Simulation summary

Compound & Symmetry & Theory & m$_h$* along a [mₑ] & Hole effective mass along the b axis [mₑ] \\
\hline
Na$_2$HPO$_3$·5H$_2$O & Pmn2$_1$ & r²SCAN+rVV10 & 23 & 27 \\